Crystal  Symmetry  Functional  Result
AgTi2S4  Fd-3m  r²SCAN  cell volume V (Z = 8) 1095 Å³; volume per atom 19.56 Å³
Ga4SnSb2Se  I-42m  HSE06+D3  cell volume V (16 atoms) 428.2 Å³
TaZr4Zn3  P4/mmm  PET-OMat-S (machine-learned potential)  cell volume V (Z = 1) 153.3 Å³; volume per atom 19.17 Å³
Ag3B  P6322  PBEsol  cell volume V (Z = 2) 119.4 Å³; volume per atom 14.93 Å³
SrCaNiZn  R3m  MACE-MPA-0 (machine-learned potential)  cell volume V (hexagonal axes) 354.1 Å³; number of formula units Z 3; volume per atom 29.51 Å³
Zr2AsTe2  R-3m  r²SCAN  cell volume V (hexagonal axes, 15 atoms) 406.6 Å³
KCaAg2Te4  I4mm  r²SCAN+rVV10  cell volume V (Z = 2) 456.2 Å³
V6GaSn  Pm-3  r²SCAN  cell volume V 119.6 Å³; number of atoms in the cell 8
Co4Ni3  I4/mmm  r²SCAN  cell volume V (Z = 2) 149.5 Å³
Cd4GeS6  Cc  r²SCAN  cell volume V (Z = 4) 1047 Å³
CsAu2RhCl6  R-3  PBEsol  cell volume V (hexagonal axes) 876.3 Å³; number of formula units Z 3
Mn2Sb2Fe2O9  P21/c  PBE+U  cell volume V 427.5 Å³; number of atoms in the cell 30; volume per atom 14.25 Å³